Calculated properties

formula	space group	functional	remark	result
MnPt4Ni3	P4mm	r²SCAN	another spin order may be lower	net moment 7.70 μB per formula unit
MgMn2Au3	P4/mmm	PBEsol	not the ground state	total magnetic moment 8.12 μB/formula unit
AuOF	R-3, no. 148	r2SCAN+D4	-	net moment 0.00 μB/formula unit
C10H30N4NiO6	P-1	r2SCAN+rVV10	-	magnetic moment 2.00 μB per formula unit